First-principles data

orthorhombic C$_{6}$H$_{4}$ClN$_{3}$ (Fdd2)
functional: r2SCAN+rVV10
mean Bader charge on carbon atoms: 0.13 e
mean Bader charge on hydrogen atoms: 0.09 e
mean Bader charge on nitrogen atoms: -0.44 e
mean Bader charge on chlorine atoms: 0.20 e

tetragonal ordered Hf$_{0.875}$Zr$_{0.125}$O$_{2}$ (I$\bar{4}$m2)
functional: r2SCAN
mean Bader charge on hafnium atoms: 2.74 e
mean Bader charge on zirconium atoms: 2.70 e
mean Bader charge on oxygen atoms: -1.37 e

tetragonal FeAl$_{2}$B$_{2}$ (P4/mbm)
functional: r2SCAN
mean Bader charge on iron atoms: -0.74 e
mean Bader charge on aluminum atoms: 2.27 e
mean Bader charge on boron atoms: -1.90 e

orthorhombic Ca$_{2}$VN$_{3}$ (Cmc2$_{1}$)
functional: r2SCAN
mean Bader charge on calcium atoms: 1.48 e
mean Bader charge on vanadium atoms: 1.95 e
mean Bader charge on nitrogen atoms: -1.64 e